Calculations on Ag<sub>3</sub>Sc<sub>3</sub>TiSe<sub>8</sub> [R-3m, No. 166] with r²SCAN yield an average Bader charge of Ag of 0.47 e, an average Bader charge of Sc of 1.79 e, an average Bader charge of Ti of 1.79 e and an average Bader charge of Se of -1.07 e. With r²SCAN+rVV10, we obtain for C<sub>10</sub>H<sub>8</sub>N<sub>14</sub>Zn [P-1, No. 2] an average Bader charge of Zn of 1.34 e, an average Bader charge of C of 0.30 e, an average Bader charge of N of -0.37 e and an average Bader charge of H of 0.10 e.